First-principles data

| Compound | Space group | Case | Functional | Remark | Result |
|---|---|---|---|---|---|
| IrPtSn$_{2}$ | Pmma | - | r2SCAN meta-GGA | - | permittivity at 633 nm (ε1) -6.0; permittivity at 633 nm (ε2) 14 |
| PdSnS | P2$_{1}$3 | - | PBEsol, with HSE06's band energies | not converged | momentum relaxation time of holes 75 fs; hole mobility from full matrix elements, along the best axis 310 cm²/(V s); weighted hole mobility, the mobility times the density-of-states mass to the power 3/2 580 cm²/(V s); ambipolar mobility 105 cm²/(V s) |
| PS | C2/c | at 1 GPa | r²SCAN+D3(BJ) | - | lowest optical phonon at the zone centre (negative if imaginary) 11.78 cm⁻¹ |
| FeCo$_{3}$Ni$_{4}$ | Immm | - | vdW-DF-C09 | - | net magnetic moment 1.3 μB per atom |
| C$_{19}$H$_{12}$N$_{2}$O$_{2}$ | C222$_{1}$ | - | r²SCAN+rVV10 | - | energy above hull 230 meV/atom; cohesive energy 5.48 eV/atom; density 1.49 g/cm³ |
| P6/mmm ZrB2(11-20) on P63mc GaN(11-20), fit 3 | - | - | r²SCAN+rVV10 | - | shortest distance across 1.55 Å; interface dipole 0.166 eV |
| Sc2Co3Al9 | Cmcm | - | r2SCAN meta-GGA | - | absorption of a small sphere in water (400 to 700 nm) 10 μm²/μm³; absorption of a small sphere in water (700 to 1350 nm) 3.9 μm²/μm³ |
| Zr$_{5}$InGa$_{2}$ | I4/mcm | - | r2SCAN meta-GGA | - | magnon bandwidth 544 meV |
| PtNi$_{2}$Si$_{3}$ | R3m | - | LAK | - | density of states within about 0.4 eV of the Fermi level 0.389 states/eV per atom |
| ZnTaNbO$_{6}$ | P2$_{1}$2$_{1}$2 | at 300 K | r2SCAN meta-GGA | - | lattice thermal conductivity within one 100 nm grain (a) 3.8 W/(m K); lattice thermal conductivity within one 100 nm grain (b) 2.2 W/(m K); lattice thermal conductivity within one 100 nm grain (c) 2.5 W/(m K) |
| Y$_{2}$AgO$_{4}$ | I4/mmm | - | r2SCAN meta-GGA | has imaginary modes; without LO-TO splitting | highest zone-center phonon frequency 729 cm⁻¹ |
| MnFe$_{3}$Al | P2$_{1}$/c | (22$\bar{1}$) face | r2SCAN meta-GGA | - | surface energy 2.1 J/m² |